Simulation summary

Within r2SCAN meta-GGA, PbTc2O6 (space group R-3m, No. 166) is found to have a theoretical band gap with spin-orbit coupling of 0.00 eV. Within r2SCAN meta-GGA, NaCu2HgF8 (space group I422, No. 97) is found to have a theoretical band gap with spin-orbit coupling of 0.00 eV.